Computed values

Within PET-MAD, harmonic, on a structure that the potential relaxed and DFT didn't, Cu4GeO4 [P42/n] is found to have an edge ratio ν_high/ν_low of the lowest-lying vibrational band gap predicted by an ML potential (1 for a gapless spectrum) of 1.04, a zero-point energy from a machine-learned potential of 56.2 meV/atom and a vibrational entropy at 298 K from a machine-learning potential of 240.3 J/(mol K). Within a learned potential, harmonic, on a structure that the potential relaxed and DFT didn't, ZnO3H4 [R3] is found to have an edge ratio ν_high/ν_low of the lowest-lying vibrational band gap predicted by an ML potential (1 for a gapless spectrum) of 1.05, a zero-point energy from a machine-learned potential of 192.1 meV/atom and a vibrational entropy at 298 K from a machine-learning potential of 120.0 J/(mol K). tellurium dioxide (TeO₂) [P2₁/c] was studied in a learned potential, harmonic, on a structure that the potential relaxed and DFT didn't, where its edge ratio ν_high/ν_low of the lowest-lying vibrational band gap predicted by an ML potential (1 for a gapless spectrum) equals 1.16, its zero-point energy from a machine-learned potential equals 66.3 meV/atom and its vibrational entropy at 298 K from a machine-learning potential equals 67.2 J/(mol K). In experiments on TeO2 (P41212), the standard entropy is 17.7 cal/(mol K) (298 K). Within a learned potential, harmonic, on a structure that the potential relaxed and DFT didn't, clinoenstatite-type magnesium metagermanate (MgGeO3) is found to have an edge ratio ν_high/ν_low of the lowest-lying vibrational band gap predicted by an ML potential (1 for a gapless spectrum) of 1.02, a zero-point energy from a machine-learned potential of 80.2 meV/atom and a vibrational entropy at 298 K from a machine-learning potential of 75.5 J/(mol K). Experimentally, MgGeO3 (phase not stated) has a standard entropy of 70.5 J/(mol K) (298 K). IrO₅As [P2₁2₁2₁] was studied in PET-MAD, harmonic, on a structure that the potential relaxed and DFT didn't, where its edge ratio ν_high/ν_low of the lowest-lying vibrational band gap predicted by an ML potential (1 for a gapless spectrum) equals 1.03, its zero-point energy from a machine-learned potential equals 74.0 meV/atom and its vibrational entropy at 298 K from a machine-learning potential equals 130.9 J/(mol K). ordered Mg₀.₅Zn₀.₅O [Pna2₁] was studied in a learned potential, harmonic, on a structure that the potential relaxed and DFT didn't, where its edge ratio ν_high/ν_low of the lowest-lying vibrational band gap predicted by an ML potential (1 for a gapless spectrum) equals 1.11, its zero-point energy from a machine-learned potential equals 69.4 meV/atom and its vibrational entropy at 298 K from a machine-learning potential equals 35.2 J/(mol K). Within PET-OMat, harmonic, on a structure that the potential relaxed and DFT didn't, RuTlO₄ [P2₁/c] is found to have an edge ratio ν_high/ν_low of the lowest-lying vibrational band gap predicted by an ML potential (1 for a gapless spectrum) of 1.05, a zero-point energy from a machine-learned potential of 57.8 meV/atom and a vibrational entropy at 298 K from a machine-learning potential of 138.0 J/(mol K). CuTiSr [I4/mmm] was studied in PET-OMat, harmonic, on a structure that the potential relaxed and DFT didn't, where its edge ratio ν_high/ν_low of the lowest-lying vibrational band gap predicted by an ML potential (1 for a gapless spectrum) equals 1, its zero-point energy from a machine-learned potential equals 26.0 meV/atom and its vibrational entropy at 298 K from a machine-learning potential equals 117.9 J/(mol K).